Computed values

- lanthanum yttrium copper silicide (LaYCuSi3) (Fmmm, orthorhombic): r²SCAN interband ε2 (0.5 eV) 39, interband ε2 (0.75 eV) 13, interband ε2 (1 eV) 12, interband ε2 (1.25 eV) 20, interband ε2 (1.5 eV) 26, interband ε2 (2 eV) 20
- La2MgSb4 (P-4m2): r²SCAN+rVV10 states at the Fermi level per eV per atom of its element (La 5d) 0.16, states at the Fermi level per eV per atom of its element (La 4f) 0.044, states at the Fermi level per eV per atom of its element (Sb 5s) 0.016, states at the Fermi level per eV per atom of its element (Sb 5p) 0.26
- La-Zr-Ti-Ir compound La2ZrTiIr2 (Ibam, orthorhombic): r²SCAN unscreened plasma energy of free electrons 3.32 eV, least unscreened plasma energy over polarisations 3.00 eV, lowest plasmon 12.44 eV, sunlight absorbed by an opaque piece 46 %, daylight through a 10 nm film 30 %, width of hyperbolic range 0.00 eV
- iron beryllium silicide (Fe4Be3Si) (I4/mcm, tetragonal), double counting: fixed, bands: pbesol, kelvin: 600: PBEsol+DMFT at 600 K with a fixed double counting magnetic ions' share of the states at the poorer edge of the gap by DMFT, taken as 0 if there is no gap or a wide band sets it 0.00 %
- CsMg2Cd2As3 (Pmmm): SevenNet-l3i5 (machine-learned potential) (remark: without LO-TO splitting) highest zone-center phonon 229 cm-1
- Ca-Cu-Ga compound CaCu2Ga (R-3m, rhombohedral): optB86b-vdW formation energy -0.27 eV/atom
- Y3CBiN (P-3m1, trigonal): r²SCAN plasma frequency 3.77 eV, rms Fermi velocity 5.94 ×10⁵ m/s, resistivity times mean free path 26.1 ×10⁻¹⁶ Ω m², lowest plasma frequency 0.31 eV, highest plasma frequency 4.61 eV, resistivity times mean free path along best axis 17.5 ×10⁻¹⁶ Ω m²
- Pb(111) coating on Sn-terminated SrSnO3(010) (orthorhombic perovskite structure): r²SCAN+rVV10 (remark: this method failed a lab check: a work of adhesion's change between two substrates) work of separation 0.86 J/m², work of adhesion (at most twice the metal's surface energy) 0.86 J/m², contact angle 33 degrees
- half-Heusler ZrCoAs, +2.4% (001) biaxial strain: PET-OMat-S (machine-learned potential) volume 17.1 Å³/atom
- Ti-Ru-In compound Ti3Ru2In3 (P-62m, hexagonal): r²SCAN density 8.145 g/cm³, mean distance to the nearest neighbour 2.730 Å, lattice constant a 7.264 Å, lattice constant c 3.079 Å, mean distance from the Ti site to its 12 nearest neighbours 2.913 Å
- iron aluminum boride (Fe5Al3B2) (P4/mbm, tetragonal): r²SCAN shear modulus 56.3 GPa, Young's modulus 150 GPa, Poisson ratio 0.34, density 5.90 g/cm³, hydrostatic bulk modulus 153 GPa, universal anisotropy index 5.6
- TlNO3-III (Pnma), (010) surface, ending in half a plane of Tl over O, N2O4, O, 2 Tl and O, from the bulk band edges: r²SCAN surface electron affinity 2.81 eV